Computed values

r2SCAN meta-GGA gives MgIn4 (I4/m) a volume of 25 Å³/atom. r2SCAN meta-GGA gives Ag<sub>2</sub>Ba<sub>8</sub>Si (Cm, monoclinic) a calculated band gap of 0.0 eV. r2SCAN+rVV10 gives I-42m Cu2WS4(001) on P42/nmc HfO2(100) a work of separation of 0.44 J/m², a shortest distance across of 2.93 Å and an interface dipole of -0.24 eV. strained cells' stresses (r2SCAN) predicts that AlBa<sub>3</sub>P<sub>3</sub> (Cmce, orthorhombic) (temperature: 600, bands: hse06, carriers: holes, doping: 19) has a longitudinal modulus, as AMSET was given it of 71 GPa. r2SCAN+rVV10 predicts that La2Se2S (Cmc21) has a mean Bader charge (La) of 1.86 e, a mean Bader charge (Se) of -1.24 e and a mean Bader charge (S) of -1.24 e. r2SCAN+rVV10 gives Fm-3m LaP(100) on P21/c Ag2SiS3(001) a work of separation of 0.942 J/m², a shortest distance across of 2.41 Å and an interface dipole of -1.24 eV. r2SCAN meta-GGA predicts that CuPdY (P-6m2, hexagonal) has an interband ε2 (0.5 eV) of 37, an interband ε2 (0.75 eV) of 35, an interband ε2 (1 eV) of 39, an interband ε2 (1.25 eV) of 21, an interband ε2 (1.5 eV) of 17 and an interband ε2 (2 eV) of 12. r2SCAN meta-GGA predicts that Al<sub>4</sub>Zn<sub>3</sub>MgSr<sub>2</sub> (P-4m2, tetragonal) has an interband ε2 (0.5 eV) of 40, an interband ε2 (0.75 eV) of 23, an interband ε2 (1 eV) of 17, an interband ε2 (1.25 eV) of 13, an interband ε2 (1.5 eV) of 15 and an interband ε2 (2 eV) of 22.